Computed values

Crystal & Space group & Theory & Remark & Result \\
\hline
YScCu2Si2 & Imm2 & DFT-HSE06 & - & cell volume V (24 atoms) 418.0 Å³ \\
PtGa3 & Cmcm & DFT-r2SCAN & - & cell volume V 266.6 Å³; number of formula units Z 4 \\
CuMnO3F & Imma & DFT-r2SCAN & - & cell volume V 228.0 Å³; number of atoms in the cell 24 \\
Sn7C & P-43m & r2SCAN+rVV10 & - & cell volume V 234.5 Å³; number of formula units Z 1; volume per atom 29.31 Å³ \\
NaGa3N3H & P3m1 & DFT-HSE06 & - & cell volume V (Z = 1) 93.36 Å³; volume per atom 11.67 Å³ \\
UAuGa & P6_3/mmc & DFT-r2SCAN & - & cell volume V 118.5 Å³; number of formula units Z 2 \\
Fe & Fm-3m & DFT-r2SCAN & doubtful & cell volume V (4 atoms) 40.42 Å³ \\
CoNiB & Fmmm & PET-OMat-S (machine-learned potential) & - & cell volume V 207.5 Å³; number of formula units Z 8; volume per atom 8.646 Å³ \\
IrNi3Si4 & Pmc2_1 & DFT-r2SCAN & - & cell volume V 201.4 Å³; number of atoms in the cell 16 \\
NbTaSTe3 & P3m1 & rev-vdW-DF2 & - & cell volume V 149.6 Å³; number of formula units Z 1 \\
CaLaIrIn & Amm2 & DFT-HSE06 & - & cell volume V (8 atoms) 216.8 Å³ \\
B3 BeSe & - & PBE+D3 & - & cell volume V (8 atoms) 136.8 Å³ \\
BaAl2S4 & I422 & DFT-PBEsol & - & cell volume V 345.5 Å³; number of atoms in the cell 14 \\
Pb4GeSn3 & P-43m & DFT-PBEsol & - & cell volume V 291.5 Å³; number of atoms in the cell 8 \\
Zr3TcPd2 & P4/mmm & DFT-r2SCAN & - & cell volume V (Z = 1) 109.7 Å³ \\
Ge4ScBi3Te10 & Pm & rev-vdW-DF2 & - & cell volume V 596.2 Å³; number of formula units Z 1; volume per atom 33.12 Å³ \\
Zr3Co2Ge3 & Cmcm & DFT-r2SCAN & - & cell volume V (32 atoms) 525.4 Å³ \\
Pb4S2SeTe & P4mm & DFT-PBEsol & - & cell volume V (8 atoms) 228.6 Å³ \\
Rb3CaCe2S6 & C2/m & r2SCAN+rVV10 & - & cell volume V (Z = 2) 682.6 Å³ \\
Ba4AlInSn2As2 & Pm & optB88-vdW & - & cell volume V 368.2 Å³; number of atoms in the cell 10 \\
LaBi3Cr4O12 & Pm & r2SCAN+U & - & cell volume V (20 atoms) 234.2 Å³ \\
HfSn2O6 & I4/mmm & DFT (LDA) & - & cell volume V (18 atoms) 194.2 Å³ \\
Mg2AlGaAs2O2 & Pc & DFT (LDA) & - & cell volume V 259.3 Å³; number of atoms in the cell 16 \\
Bi(SeO3)Cl & Pnma & DFT-r2SCAN & - & cell volume V (Z = 4) 445.0 Å³ \\